Q: What does r2SCAN give for Y3Co2Al5 (P4/mbm)?
A: The magnetic moment is 0.00 μB per formula unit.

Q: What does PBE give for the tungsten chromium boride W6Cr6B (Fd-3m)?
A: The magnetic moment per formula unit is 0.00 μB.

Q: What does r²SCAN+U give for the cesium cobalt oxide Cs2Co2O5 (R32)?
A: The total magnetic moment is 0.00 μB per formula unit.

Q: What does r2SCAN give for SrPb3 intermetallic (Pm-3m)?
A: The net moment per formula unit is 0.00 μB.

Q: What does r²SCAN+U+rVV10 give for C12H24Ca2N6NiO24 (P-1)?
A: The total spin moment is 2.00 μB/formula unit.

Task: estimate the PBE+U result for the potassium iron fluoride KFe4F13 (I-4).
Answer: net moment 0.00 μB/formula unit

Task: estimate the r2SCAN result for the rhenium osmium nitride Re4OsN (P-6m2).
Answer: total magnetic moment 0.00 μB/formula unit

Q: What does r²SCAN+rVV10 give for the osmium bromide OsBr4 (Pbca)?
A: The total magnetic moment is 0.00 μB/formula unit.